Simulation summary

Task: estimate the MACE-MPA-0+D3(BJ) (machine-learned potential) result for Bi5SbTe8S (Cm).
Answer: unit-cell volume (30 atoms) 978.9 Å³ and volume per atom 32.63 Å³

Q: What does DFT-r2SCAN give for Zr2VCrAs2 (Immm)?
A: The cell volume V (12 atoms) is 202.4 Å³.

Task: estimate the DFT-r2SCAN result for ZnSnPAs (R3m).
Answer: unit cell volume (hexagonal axes) 287.5 Å³, number of atoms in the cell 12 and volume per atom 23.96 Å³

Q: What does DFT-PBEsol give for CdFe4P4S (I4/mmm)?
A: The unit cell volume is 342.6 Å³ and the number of formula units Z is 2.

Q: What does PET-OMat-S (machine-learned potential) give for TiRu2PtAl2 (Cmmm)?
A: The cell volume (12 atoms) is 170.3 Å³ and the volume per atom is 14.19 Å³.

Task: estimate the rev-vdW-DF2 result for SnGe3O4 (P1).
Answer: cell volume V 135.8 Å³ and number of formula units Z 1

Task: estimate the r²SCAN+rVV10 result for Al2BiSb (P-4m2).
Answer: unit-cell volume (4 atoms) 121.8 Å³ and volume per atom 30.46 Å³

Task: estimate the DFT-PBE result for WN (P63/mmc).
Answer: unit cell volume 82.35 Å³ and number of formula units Z 4

Q: What does DFT-PBEsol give for LuNiZnIn4 (P4/mmm)?
A: The unit cell volume is 140.0 Å³ and the number of formula units Z is 1.

Q: What does r²SCAN+rVV10 give for Y7BiSe5 (Cmcm)?
A: The cell volume V is 1316 Å³, the number of formula units Z is 4 and the volume per atom is 25.30 Å³.

Task: estimate the r²SCAN+rVV10 result for C16H11Cl2NOS (P-1).
Answer: cell volume V (64 atoms) 698.2 Å³ and volume per atom 10.91 Å³

Task: estimate the DFT-r2SCAN result for ScNi2Si2 (P4/nmm).
Answer: volume of the unit cell 136.0 Å³ and number of atoms in the cell 10